First-principles data

| formula | symmetry | case | theory | result |
|---|---|---|---|---|
| TlGeI3 | R-3, #148 | - | HISS | theoretical smallest valence-to-conduction band gap at the same k-point 3.616 eV; reciprocal of the direction-averaged inverse hole effective mass 0.669 mₑ; elastic tensor component C11 7.18 GPa; elastic tensor component C12 5.91 GPa; elastic tensor component C13 5.07 GPa; elastic tensor component C33 9.48 GPa |
| Mg2SnCdSe4 | C2/m, #12 | - | GGA-PBEsol | theoretical smallest valence-to-conduction band gap at the same k-point 1.476 eV |
| Sb4Se4BrCl3 | P3m1, #156 | under uniaxial strain of -3.6% in the [1-100] direction, other dimensions fixed | HSE06+D3(BJ) | theoretical smallest valence-to-conduction band gap at the same k-point 1.403 eV |
| gamma-Ge3N4 | Fd-3m | -1.5% uniaxial strain along [111] | PBEsol+D3(BJ) | theoretical smallest valence-to-conduction band gap at the same k-point 2.077 eV |
| PbSnZnS3 | I4mm, #107 | - | HSEsol+SOC | theoretical smallest valence-to-conduction band gap at the same k-point 1.102 eV |
| InGaAl2N4 | P-42m | +2.4% biaxial strain in the (110) plane, other dimensions held | HSE | theoretical smallest valence-to-conduction band gap at the same k-point 2.719 eV |
| Li2BaTiO4 | I-42m, #121 | uniaxial strain ∥ [001]: +0.75% | HSE | theoretical smallest valence-to-conduction band gap at the same k-point 6.227 eV |
| TiSn3SSe7 | P3m1 | - | LAK | theoretical smallest valence-to-conduction band gap at the same k-point 0.625 eV |